First-principles data

According to DFT (r2SCAN), CaLa2TiO6 in P21/c has a phonon free energy at 50 K of 57 meV per atom, a phonon free energy at 100 K of 55 meV per atom, a phonon free energy at 200 K of 44 meV per atom, a phonon free energy at 298 K of 25 meV per atom, a phonon free energy at 600 K of -71 meV per atom and a phonon free energy at 1000 K of -255 meV per atom.
According to DFT (r2SCAN), copper niobate in #60 has a phonon free energy at 50 K of 69 meV per atom, a phonon free energy at 100 K of 68 meV per atom, a phonon free energy at 200 K of 60 meV per atom, a phonon free energy at 298 K of 45 meV per atom, a phonon free energy at 600 K of -38 meV per atom and a phonon free energy at 1000 K of -203 meV per atom.
At the DFT (r2SCAN) level, MgTiIrGa in #216 shows a phonon free energy at 50 K of 38 meV per atom, a phonon free energy at 100 K of 35 meV per atom, a phonon free energy at 200 K of 20 meV per atom, a phonon free energy at 298 K of -6 meV per atom, a phonon free energy at 600 K of -127 meV per atom and a phonon free energy at 1000 K of -345 meV per atom.
At the DFT (r2SCAN) level, LiTmSiO4 in #62 shows a phonon free energy at 50 K of 78 meV per atom, a phonon free energy at 100 K of 77 meV per atom, a phonon free energy at 200 K of 68 meV per atom, a phonon free energy at 298 K of 53 meV per atom, a phonon free energy at 600 K of -27 meV per atom and a phonon free energy at 1000 K of -187 meV per atom.
At the DFT (r2SCAN) level, dolomite-type SrSn(BO3)2 shows a phonon free energy at 50 K of 96 meV per atom, a phonon free energy at 100 K of 95 meV per atom, a phonon free energy at 200 K of 87 meV per atom, a phonon free energy at 298 K of 73 meV per atom, a phonon free energy at 600 K of -1 meV per atom and a phonon free energy at 1000 K of -149 meV per atom.
According to r2SCAN+U, SrMgV(PO4)2 in P-1 has a phonon free energy at 50 K of 87 meV per atom, a phonon free energy at 100 K of 86 meV per atom, a phonon free energy at 200 K of 78 meV per atom, a phonon free energy at 298 K of 64 meV per atom, a phonon free energy at 600 K of -12 meV per atom and a phonon free energy at 1000 K of -164 meV per atom.
At the DFT (r2SCAN) level, double perovskite La2MgIrO6 shows a phonon free energy at 50 K of 59 meV per atom, a phonon free energy at 100 K of 57 meV per atom, a phonon free energy at 200 K of 46 meV per atom, a phonon free energy at 298 K of 28 meV per atom, a phonon free energy at 600 K of -67 meV per atom and a phonon free energy at 1000 K of -249 meV per atom.
According to DFT (r2SCAN), Na2WTe4O12 in #15 has a phonon free energy at 50 K of 61 meV per atom, a phonon free energy at 100 K of 59 meV per atom, a phonon free energy at 200 K of 47 meV per atom, a phonon free energy at 298 K of 27 meV per atom, a phonon free energy at 600 K of -71 meV per atom and a phonon free energy at 1000 K of -257 meV per atom.
At the DFT (r2SCAN) level, Cs2Cd(SeO3)2 in R-3m shows a phonon free energy at 50 K of 52 meV per atom, a phonon free energy at 100 K of 47 meV per atom, a phonon free energy at 200 K of 30 meV per atom, a phonon free energy at 298 K of 3 meV per atom, a phonon free energy at 600 K of -118 meV per atom and a phonon free energy at 1000 K of -333 meV per atom.
At the r2SCAN+U+rVV10 level, Fe(NH3)2C2O4 in C2/c shows a phonon free energy at 50 K of 192 meV per atom, a phonon free energy at 100 K of 190 meV per atom, a phonon free energy at 200 K of 183 meV per atom, a phonon free energy at 298 K of 171 meV per atom, a phonon free energy at 600 K of 110 meV per atom and a phonon free energy at 1000 K of -11 meV per atom.
According to DFT (r2SCAN), ErTi2Ga4 in I4/mmm has a phonon free energy at 50 K of 29 meV per atom, a phonon free energy at 100 K of 26 meV per atom, a phonon free energy at 200 K of 6 meV per atom, a phonon free energy at 298 K of -25 meV per atom, a phonon free energy at 600 K of -162 meV per atom and a phonon free energy at 1000 K of -403 meV per atom.
According to DFT (r2SCAN), barium hexagallate in #186 has a phonon free energy at 50 K of 70 meV per atom, a phonon free energy at 100 K of 69 meV per atom, a phonon free energy at 200 K of 61 meV per atom, a phonon free energy at 298 K of 47 meV per atom, a phonon free energy at 600 K of -34 meV per atom and a phonon free energy at 1000 K of -195 meV per atom.
At the DFT (r2SCAN) level, Li2Ag3PuO6 in #12 shows a phonon free energy at 50 K of 54 meV per atom, a phonon free energy at 100 K of 51 meV per atom, a phonon free energy at 200 K of 38 meV per atom, a phonon free energy at 298 K of 17 meV per atom, a phonon free energy at 600 K of -88 meV per atom and a phonon free energy at 1000 K of -283 meV per atom.
At the DFT (r2SCAN) level, palmierite (potassium lead sulfate) shows a phonon free energy at 50 K of 78 meV per atom, a phonon free energy at 100 K of 75 meV per atom, a phonon free energy at 200 K of 61 meV per atom, a phonon free energy at 298 K of 40 meV per atom, a phonon free energy at 600 K of -59 meV per atom and a phonon free energy at 1000 K of -242 meV per atom.
At the DFT (r2SCAN) level, ZrMnSi in #62 shows a phonon free energy at 50 K of 43 meV per atom, a phonon free energy at 100 K of 42 meV per atom, a phonon free energy at 200 K of 30 meV per atom, a phonon free energy at 298 K of 8 meV per atom, a phonon free energy at 600 K of -99 meV per atom and a phonon free energy at 1000 K of -299 meV per atom.
According to DFT (r2SCAN), copper iron sulfide in #122 has a phonon free energy at 50 K of 39 meV per atom, a phonon free energy at 100 K of 36 meV per atom, a phonon free energy at 200 K of 19 meV per atom, a phonon free energy at 298 K of -7 meV per atom, a phonon free energy at 600 K of -128 meV per atom and a phonon free energy at 1000 K of -348 meV per atom.
According to DFT (r2SCAN), AgHgF4 in #140 has a phonon free energy at 50 K of 38 meV per atom, a phonon free energy at 100 K of 34 meV per atom, a phonon free energy at 200 K of 16 meV per atom, a phonon free energy at 298 K of -12 meV per atom, a phonon free energy at 600 K of -138 meV per atom and a phonon free energy at 1000 K of -364 meV per atom.
According to DFT (r2SCAN), copper(II) arsenate in #2 has a phonon free energy at 50 K of 71 meV per atom, a phonon free energy at 100 K of 70 meV per atom, a phonon free energy at 200 K of 60 meV per atom, a phonon free energy at 298 K of 43 meV per atom, a phonon free energy at 600 K of -44 meV per atom and a phonon free energy at 1000 K of -213 meV per atom.
At the DFT (r2SCAN) level, Li2EuSiO4 in #152 shows a phonon free energy at 50 K of 79 meV per atom, a phonon free energy at 100 K of 78 meV per atom, a phonon free energy at 200 K of 70 meV per atom, a phonon free energy at 298 K of 56 meV per atom, a phonon free energy at 600 K of -20 meV per atom and a phonon free energy at 1000 K of -175 meV per atom.
According to r2SCAN+U, Y2VO5 in C2/c has a phonon free energy at 50 K of 64 meV per atom, a phonon free energy at 100 K of 62 meV per atom, a phonon free energy at 200 K of 52 meV per atom, a phonon free energy at 298 K of 35 meV per atom, a phonon free energy at 600 K of -55 meV per atom and a phonon free energy at 1000 K of -230 meV per atom.
According to DFT (r2SCAN), YAuGe in #186 has a phonon free energy at 50 K of 22 meV per atom, a phonon free energy at 100 K of 16 meV per atom, a phonon free energy at 200 K of -10 meV per atom, a phonon free energy at 298 K of -48 meV per atom, a phonon free energy at 600 K of -207 meV per atom and a phonon free energy at 1000 K of -477 meV per atom.
At the DFT (r2SCAN) level, Sc2Ni in #227 shows a phonon free energy at 50 K of 30 meV per atom, a phonon free energy at 100 K of 26 meV per atom, a phonon free energy at 200 K of 7 meV per atom, a phonon free energy at 298 K of -24 meV per atom, a phonon free energy at 600 K of -159 meV per atom and a phonon free energy at 1000 K of -399 meV per atom.
According to DFT (r2SCAN), LaTaO4 in C2/c has a phonon free energy at 50 K of 63 meV per atom, a phonon free energy at 100 K of 61 meV per atom, a phonon free energy at 200 K of 51 meV per atom, a phonon free energy at 298 K of 32 meV per atom, a phonon free energy at 600 K of -61 meV per atom and a phonon free energy at 1000 K of -240 meV per atom.
At the DFT (r2SCAN) level, RuTa2O7F in Cmmm shows a phonon free energy at 50 K of 70 meV per atom, a phonon free energy at 100 K of 69 meV per atom, a phonon free energy at 200 K of 61 meV per atom, a phonon free energy at 298 K of 45 meV per atom, a phonon free energy at 600 K of -38 meV per atom and a phonon free energy at 1000 K of -202 meV per atom.
At the r2SCAN+U level, MgIn2VO6 in #1 shows a phonon free energy at 50 K of 67 meV per atom, a phonon free energy at 100 K of 65 meV per atom, a phonon free energy at 200 K of 58 meV per atom, a phonon free energy at 298 K of 42 meV per atom, a phonon free energy at 600 K of -40 meV per atom and a phonon free energy at 1000 K of -205 meV per atom.
At the r2SCAN+U level, MnVO4 in #74 shows a phonon free energy at 50 K of 76 meV per atom, a phonon free energy at 100 K of 75 meV per atom, a phonon free energy at 200 K of 68 meV per atom, a phonon free energy at 298 K of 55 meV per atom, a phonon free energy at 600 K of -21 meV per atom and a phonon free energy at 1000 K of -175 meV per atom.
According to DFT (r2SCAN), LaBiO4 in #15 has a phonon free energy at 50 K of 56 meV per atom, a phonon free energy at 100 K of 53 meV per atom, a phonon free energy at 200 K of 42 meV per atom, a phonon free energy at 298 K of 22 meV per atom, a phonon free energy at 600 K of -78 meV per atom and a phonon free energy at 1000 K of -267 meV per atom.
According to DFT (r2SCAN), CaTi4(AsO4)6 in #148 has a phonon free energy at 50 K of 77 meV per atom, a phonon free energy at 100 K of 75 meV per atom, a phonon free energy at 200 K of 66 meV per atom, a phonon free energy at 298 K of 51 meV per atom, a phonon free energy at 600 K of -31 meV per atom and a phonon free energy at 1000 K of -193 meV per atom.
At the DFT (r2SCAN) level, Cs3(B12H12)I in R-3m shows a phonon free energy at 50 K of 166 meV per atom, a phonon free energy at 100 K of 163 meV per atom, a phonon free energy at 200 K of 154 meV per atom, a phonon free energy at 298 K of 141 meV per atom, a phonon free energy at 600 K of 81 meV per atom and a phonon free energy at 1000 K of -41 meV per atom.
At the DFT (r2SCAN) level, Ba2CuO2Cl in #166 shows a phonon free energy at 50 K of 37 meV per atom, a phonon free energy at 100 K of 32 meV per atom, a phonon free energy at 200 K of 11 meV per atom, a phonon free energy at 298 K of -20 meV per atom, a phonon free energy at 600 K of -156 meV per atom and a phonon free energy at 1000 K of -395 meV per atom.
According to r2SCAN+rVV10, magnesium telluride in #216 has a phonon free energy at 50 K of 29 meV per atom, a phonon free energy at 100 K of 23 meV per atom, a phonon free energy at 200 K of -1 meV per atom, a phonon free energy at 298 K of -35 meV per atom, a phonon free energy at 600 K of -182 meV per atom and a phonon free energy at 1000 K of -437 meV per atom.
At the DFT (r2SCAN) level, Sm2O2(CN2) in #164 shows a phonon free energy at 50 K of 82 meV per atom, a phonon free energy at 100 K of 80 meV per atom, a phonon free energy at 200 K of 71 meV per atom, a phonon free energy at 298 K of 53 meV per atom, a phonon free energy at 600 K of -34 meV per atom and a phonon free energy at 1000 K of -203 meV per atom.